Calculated properties

Within r2SCAN, TiNbAl (P6₃/mmc, hexagonal) is found to have a volume of the conventional unit cell of 100.2 Å³, a number of atoms in the cell of 6 and a volume per atom of 16.70 Å³.
Within PBEsol, B2 PdCu is found to have a cell volume V of 26.00 Å³, a number of formula units Z of 1 and a volume per atom of 13.00 Å³.
Within r2SCAN, PbPoO₃ (P4₁, tetragonal) is found to have a volume of the unit cell of 345.0 Å³, a number of atoms in the cell of 20 and a volume per atom of 17.25 Å³.
Tb₃Ga₈ (C2/m, monoclinic) was studied in r2SCAN, where its unit cell volume (Z = 2) equals 437.1 Å³.
LaHfO (Pbcm, orthorhombic) was studied in r2SCAN, where its conventional cell volume (72 atoms) equals 1363 Å³ and its volume per atom equals 18.93 Å³.
ScPd₂AgGa₂ (P3̄m1, trigonal) was studied in MACE-MPA-0 (machine-learned potential), where its unit cell volume equals 99.64 Å³, its number of atoms in the cell equals 6 and its volume per atom equals 16.61 Å³.
YCuSe₂ (P3m1, trigonal) was studied in r2SCAN, where its volume of the unit cell equals 92.38 Å³, its number of atoms in the cell equals 4 and its volume per atom equals 23.10 Å³.
Within PBEsol, MgSc₆Sn (P6̄m2, hexagonal) is found to have a unit cell volume (Z = 1) of 180.2 Å³.
Tl2Ru2O7 (Fd-3m) was studied in r2SCAN, where its unit cell volume (88 atoms) equals 1067 Å³.
Within GFN1-xTB (tight binding), SiSn (P3m1, trigonal) is found to have a unit cell volume of 161.8 Å³ and a number of formula units Z of 3.
VCo₄Al₅ (P4/mmm, tetragonal) was studied in SevenNet-0 (machine-learned potential), where its unit cell volume (10 atoms) equals 122.6 Å³.
Within r2SCAN, Mg₅AgGa₂ (Pbam, orthorhombic) is found to have a unit cell volume of 309.0 Å³ and a number of atoms in the cell of 16.
KBiF₆ (Fm3̄m, cubic) was studied in r2SCAN, where its unit cell volume equals 793.6 Å³ and its number of formula units Z equals 4.
LaNi₂Si (R3̄m, rhombohedral) was studied in r2SCAN, where its cell volume (hexagonal axes, Z = 3) equals 208.3 Å³.
HgBe₁₅Te₈S₈ (C2, monoclinic) was studied in r2SCANh, where its volume of the conventional unit cell equals 1201 Å³ and its number of atoms in the cell equals 64.
Within optB88-vdW, TaTi₂WMo₂ (P4/mmm, tetragonal) is found to have a cell volume V of 97.47 Å³ and a number of formula units Z of 1.
RbV2MoO8 (P-1) was studied in r2SCAN+U, where its volume of the conventional unit cell (12 atoms) equals 204.8 Å³.
Ti₃In (P4/mmm, tetragonal) was studied in r2SCAN+rVV10+SOC, where its unit cell volume equals 71.80 Å³, its number of atoms in the cell equals 4 and its volume per atom equals 17.95 Å³.
HgAsP (C2, monoclinic) was studied in PBEsol, where its conventional cell volume equals 256.1 Å³ and its number of formula units Z equals 4.
Within PBEsol, delafossite AgInO₂ is found to have a cell volume (hexagonal axes) of 174.9 Å³, a number of formula units Z of 3 and a volume per atom of 14.57 Å³.
SrAl2O4 (C2) was studied in rigid-ion Morse (force field), where its volume of the conventional unit cell equals 373.0 Å³ and its number of atoms in the cell equals 28.
Within PBEsol, ScAg₂ (I4/mmm, tetragonal) is found to have a unit cell volume of 108.3 Å³ and a number of atoms in the cell of 6.
Within r2SCAN+rVV10, MgAu₂O₄ (I4₁/a, tetragonal) is found to have a volume of the unit cell of 439.3 Å³ and a number of atoms in the cell of 28.
Within PBEsol, ZrCo₂ (Fd3̄m, cubic) is found to have a unit cell volume (Z = 8) of 314.2 Å³.
Within vdW-DF3-opt1, Ba2BeAs2 (Cmc21) is found to have a unit-cell volume of 595.1 Å³, a number of atoms in the cell of 20 and a volume per atom of 29.76 Å³.
ordered AgCl₀.₇₅Br₀.₂₅ (I4̄2m, tetragonal) was studied in r2SCAN, where its unit cell volume (16 atoms) equals 443.0 Å³.
ZrCrAl6 (P4/mmm) was studied in r2SCAN (remark: doubtful), where its cell volume V (Z = 1) equals 128.6 Å³.
CaGaAlTe4 (P4/nbm) was studied in PET-OMat-S+D3(BJ) (machine-learned potential), where its unit cell volume (Z = 2) equals 420.8 Å³.
Sc6CuGa2 (P-62m) was studied in r2SCAN, where its unit cell volume (Z = 1) equals 187.0 Å³.
MoNi6Al (P4/mmm) was studied in HSE06, where its cell volume V equals 89.60 Å³ and its number of atoms in the cell equals 8.
Within revPBE+D3, ErCl₃ (C2/m, monoclinic) is found to have a unit-cell volume of 463.2 Å³, a number of atoms in the cell of 16 and a volume per atom of 28.95 Å³.
Within LDA, TiMg (P6̄m2, hexagonal) is found to have a volume of the conventional unit cell of 35.67 Å³, a number of atoms in the cell of 2 and a volume per atom of 17.83 Å³.